crystal  space group  system  functional  remark  result
HgZn5S4Te2  R3  -  DFT (PBEsol)  doubtful  static permittivity 11.7
BaRhPF  P4/nmm  -  DFT (r2SCAN)  -  net moment 0.09 μB per atom
Pm-3m LaPb3(111) on P63mc InN(0001)A  -  -  r²SCAN+rVV10  -  shortest distance across 2.34 Å; interface dipole 0.38 eV
TiRuNiAl  F-43m  -  DFT (PBEsol)  -  bulk modulus 203 GPa
VSbO4  I4_1md  -  DFT (r2SCAN)  -  computed least direct gap 0.69 eV
NbW2Mo8  C2/m  (001) surface, 11.9 Å film  DFT (r2SCAN)  -  surface energy 3.49 J/m²
LaHfAgN  Cmcm  -  SevenNet-l3i5 (machine-learned potential)  -  volume 19.7 Å³ per atom
Ba8NiPd2  C2/m  -  r²SCAN+rVV10  -  nearest neighbours (Pd–Pd) 2.85 Å; nearest neighbours (Ba–Ni) 2.96 Å; nearest neighbours (Ba–Pd) 3.10 Å
C13H15NO6  P-1  -  r²SCAN+rVV10  -  energy above hull 164 meV/atom; cohesive energy 4.92 eV/atom; density 1.47 g/cm³
CdZnMnTe3  Imm2  -  DFT (r2SCAN)  -  Neel temperature 84 K; mean field temperature 207 K; Curie Weiss temperature -213 K; magnon bandwidth 22 meV; fastest magnon speed 10 km/s
Sc5PtZn4  P4/mmm  -  DFT (r2SCAN)  -  bulk modulus 92 GPa
CuMg2InS4  I-42m  missing indium atom (V_In), optimal growth conditions for forming the defect  r²SCAN with HSE06 band edges  further charges may be stable  formation energy with Fermi level at valence band top (charge -3) 7.71 eV
Pb2CdMn2Se3Br4  C2/m  -  r²SCAN+U+rVV10  -  net moment 0.00 μB per atom
NiSn3F9  Cc  -  r²SCAN+U shifted to the HSE06 gap  -  computed onset above band gap 0.13 eV; onset of direct absorption at 10 per μm 1.63 eV; efficiency of an ideal solar cell 0.5 μm thick by direct absorption 23.3 %
YPd3S4  Pm-3n  -  DFT (r2SCAN)  -  resistivity at 300 K 97.0 μΩ cm
monoclinic SiAs  -  missing silicon atom (V_Si), Wyckoff 4i, x = 0.37, y = 0, z = 0.59, growth conditions giving the defect its lowest formation energy  r²SCAN+rVV10 with HSE06 band edges  further charges may be stable  formation energy with Fermi level at valence band top (charge +2) 2.82 eV; formation energy with Fermi level at valence band top (charge +1) 2.60 eV; formation energy with Fermi level at valence band top (charge 0) 2.26 eV; formation energy with Fermi level at valence band top (charge -1) 2.87 eV; formation energy with Fermi level at valence band top (charge -2) 3.66 eV; formation energy with Fermi level at valence band top (charge -3) 5.72 eV